Computed values

1. ScGa2Al6 in C2/m, No. 12: r2SCAN meta-GGA resistivity times mean free path along worst axis 12.0 ×10⁻¹⁶ Ω m²
2. Mg2(BO3)F in Pnma, No. 62, V_O, site 4c at 0.03 0.25 0.86, in the growth that favours it most: r2SCAN with HSE06 band edges (remark: further charges may be stable) formation energy with Fermi level in mid gap 1.97 eV
3. Y6AlSe3 in P21/m, No. 11: r2SCAN+rVV10 formation energy -1.26 eV/atom
4. ScW2C3 in C2/m: r2SCAN meta-GGA volume 10.8 Å³/atom